When ScCo2B2 (scandium cobalt boride) in I4/mmm, tetragonal is calculated with r2SCAN, harmonic, at constant volume, the harmonic heat capacity at 298 K by r2SCAN is 96.5 J/(mol K).

We ran r2SCAN meta-GGA on SrMg5Ag2 in Immm and found that its energy above the ground-state hull is 26 meV per atom, its E_coh is 2.16 eV/atom, its electronic DOS g(EF) is 0.50 per eV per atom, its unenhanced Sommerfeld coefficient γ is 9.36 mJ/(mol K²) and its density is 3.60 g/cm3.

We ran PBEsol+DMFT on RuCrP2 in Pmc21 and found that its coefficient of the T-linear term in the electronic heat capacity is 9.408 mJ/(mol K²).

We ran r2SCAN meta-GGA on the Zr-Cu-In compound ZrCu9In2 in R-3m, rhombohedral and found that its energy above the ground-state hull is 27 meV per atom, its E_coh is 3.88 eV/atom, its electronic DOS g(EF) is 0.48 per eV per atom, its unenhanced Sommerfeld coefficient γ is 13.7 mJ/(mol K²) and its density is 8.82 g/cm3.

When TiMnSb (titanium manganese antimonide) in P4/nmm, tetragonal is calculated with PBEsol+DMFT, the coefficient of the T-linear term in the electronic heat capacity is 6.144 mJ/(mol K²).

We ran GGA-PBEsol on MgTiRhTl in F-43m and found that its lowest zone-centre optic mode frequency (negative when imaginary) is 144.1 cm⁻¹, its αV/3 (300 K) is 15.08 ×10⁻⁶ K⁻¹, its heat-capacity-weighted average of the mode Grüneisen parameters at 300 K is 2.498, its Cp(300 K) is 96.28 J/(mol K), its S at 298.15 K is 141.88 J/(mol K) and its signed birefringence (nε − nω) is 0.000.

When the La-Pd-Zn-Ga compound LaPd2ZnGa in I-4m2, tetragonal is calculated with r2SCAN meta-GGA, the energy above the ground-state hull is 55 meV per atom, the E_coh is 4.02 eV/atom, the electronic DOS g(EF) is 0.54 per eV per atom, the unenhanced Sommerfeld coefficient γ is 6.40 mJ/(mol K²) and the density is 8.21 g/cm3.

We ran r2SCAN meta-GGA on the Ti-W compound TiW5 in Cmmm, orthorhombic and found that its energy above the ground-state hull is 34 meV per atom, its E_coh is 7.46 eV/atom, its electronic DOS g(EF) is 0.50 per eV per atom, its unenhanced Sommerfeld coefficient γ is 7.14 mJ/(mol K²), its density is 16.91 g/cm3 and its ΔEf with SOC is -0.034 eV/atom.

When Y2AlGe (yttrium aluminum germanide) in Amm2, orthorhombic is calculated with r2SCAN meta-GGA, the energy above the ground-state hull is 19 meV per atom, the E_coh is 4.73 eV/atom, the electronic DOS g(EF) is 0.34 per eV per atom, the unenhanced Sommerfeld coefficient γ is 3.16 mJ/(mol K²) and the density is 4.84 g/cm3.

We ran r2SCAN meta-GGA on Ce3Ru2Au2Si4 (cerium ruthenium gold silicide) in Immm, orthorhombic and found that its energy above the ground-state hull is 0.0 meV per atom, its E_coh is 5.46 eV/atom, its electronic DOS g(EF) is 0.57 per eV per atom, its unenhanced Sommerfeld coefficient γ is 14.9 mJ/(mol K²), its density is 8.53 g/cm3 and its ΔEf with SOC is -0.936 eV/atom.

We ran r2SCAN meta-GGA on Sr7Sn3O2 (strontium tin oxide) in Cmmm, orthorhombic and found that its energy above the ground-state hull is 99 meV per atom, its E_coh is 3.78 eV/atom, its electronic DOS g(EF) is 0.35 per eV per atom, its unenhanced Sommerfeld coefficient γ is 10.0 mJ/(mol K²), its density is 4.88 g/cm3 and its ΔEf with SOC is -1.450 eV/atom.

We ran r2SCAN meta-GGA on LaFeGe (lanthanum iron germanide) in P4/nmm, tetragonal and found that its energy above the ground-state hull is 147 meV per atom, its E_coh is 4.64 eV/atom, its electronic DOS g(EF) is 0.66 per eV per atom, its unenhanced Sommerfeld coefficient γ is 4.71 mJ/(mol K²) and its density is 6.87 g/cm3.